Simulation summary

According to rVV10, Cu₂RhI₆ (space group R3̄, #148) has a cell volume V (hexagonal axes) of 810.7 Å³, a number of formula units Z of 3 and a volume per atom of 30.03 Å³.
According to HSE06 hybrid DFT, K2MgSnO4 (space group Pca21) has a unit cell volume (64 atoms) of 1095 Å³.
According to PET-OMAD-S+D3(BJ) (machine-learned potential), wurtzite indium(III) nitride (space group P6₃mc, #186) has a cell volume of 60.91 Å³ and a number of atoms in the cell of 4.
At the r²SCAN+rVV10 level, PdPtTe₄ (space group P2/m, #10) shows a volume of the conventional unit cell of 148.1 Å³ and a number of atoms in the cell of 6.
According to r2SCAN meta-GGA, Y₃NiAlSe₇ (space group P6₃, #173) has a unit-cell volume (Z = 2) of 560.6 Å³.
According to PBEsol+D3(BJ), BaGa₂B₂O₇ (space group R32, #155) has a unit cell volume (hexagonal axes, Z = 3) of 557.2 Å³.
According to BLYP, senarmontite (diantimony trioxide) has a volume of the unit cell (Z = 16) of 1816 Å³.
According to r2SCAN meta-GGA, LiBaBi (space group Pnma, #62) has a unit-cell volume (12 atoms) of 391.1 Å³.
According to r2SCAN meta-GGA, CsAsCl₆ (space group F4̄3m, #216) has a unit cell volume (32 atoms) of 1091 Å³ and a volume per atom of 34.10 Å³.
At the r2SCAN meta-GGA level, NaCaBN₂ (space group I4̄m2, #119) shows a unit cell volume of 177.3 Å³ and a number of atoms in the cell of 10.
At the DFT (PBEsol) level, Cd₂Zn₃S₃Te₂ (space group R3m, #160) shows a cell volume (hexagonal axes) of 742.9 Å³ and a number of formula units Z of 3.
According to r2SCAN meta-GGA, Na₄Ce₃NdS₈ (space group R3̄m, #166) has a unit cell volume (hexagonal axes) of 1190 Å³, a number of formula units Z of 3 and a volume per atom of 24.79 Å³.
At the DFT (PBE) level, AgNaHI (space group P4mm, #99) shows a unit cell volume of 97.14 Å³ and a number of atoms in the cell of 4.
According to LDA+U, AgCd₂GaTe₄ (space group Pm, #6) has a unit-cell volume of 250.6 Å³ and a number of formula units Z of 1.
According to optPBE-vdW, Mg₄ZnCdO₆ (space group Pm, #6) has a unit cell volume of 125.5 Å³, a number of atoms in the cell of 12 and a volume per atom of 10.46 Å³.
According to PET-OMAD-S (machine-learned potential), ZrZn₂ (space group P6₃/mmc, #194) has a conventional cell volume (6 atoms) of 99.35 Å³.
At the OFR2 level, C15 ZrCr₂ shows a volume of the unit cell of 350.9 Å³ and a number of atoms in the cell of 24.
At the vdW-DF-cx level, rock-salt titanium monocarbide (space group Fm3̄m, #225) shows a cell volume V of 80.25 Å³ and a number of formula units Z of 4.
According to r2SCAN meta-GGA, CrTi4N5 (space group I4/m) has a unit cell volume (20 atoms) of 187.6 Å³.
At the r²SCAN+rVV10 level, NiBi₂ (space group C2/m, #12) shows a unit cell volume (Z = 8) of 576.7 Å³.
According to r2SCAN meta-GGA, SrSiTeO₆ (space group P312, #149) has a unit cell volume of 115.6 Å³, a number of atoms in the cell of 9 and a volume per atom of 12.84 Å³.
At the r2SCAN meta-GGA level, IrPb (space group P6₃/mmc, #194) shows a unit cell volume of 84.06 Å³ and a number of formula units Z of 2.
At the DFT (PBEsol) level, melilite-type La₂Si₃N₄O₃ shows a cell volume of 307.7 Å³, a number of atoms in the cell of 24 and a volume per atom of 12.82 Å³.
At the MACE-MPA-0 (machine-learned potential) level, ZnHgSSe (space group Cc, #9) shows a volume of the conventional unit cell of 401.4 Å³ and a number of atoms in the cell of 16.
According to DFT (PBEsol), MgHg₄STe₂Se₂ (space group Pm, #6) has a cell volume (20 atoms) of 600.0 Å³.
According to DFT-LDA, Y₅InN₆ (space group C2/m, #12) has a unit cell volume of 329.3 Å³ and a number of formula units Z of 2.
At the DFT (PBEsol) level, PNbO4 (space group Cmmm) shows a unit-cell volume (12 atoms) of 112.8 Å³.
According to r²SCANh, La8Ga16O35Se (space group C2) has a unit cell volume of 1612 Å³, a number of atoms in the cell of 120 and a volume per atom of 13.43 Å³.
At the MACE-MPA-0 (machine-learned potential) level, Hf₂ZrGeO₈ (space group Pmm2, #25) shows a cell volume V of 134.6 Å³ and a number of formula units Z of 1.
At the r2SCAN meta-GGA level, Ru₄SbAs₃S₄ (space group P1, #1) shows a unit cell volume of 202.6 Å³ and a number of atoms in the cell of 12.
At the r²SCAN+rVV10 level, NaSc3S4 (space group R-3m) shows a volume of the unit cell (hexagonal axes, Z = 6) of 892.3 Å³.
At the DFT (PBEsol) level, Y₆Ga₂CN (space group P4/mmm, #123) shows a unit cell volume (Z = 1) of 214.4 Å³.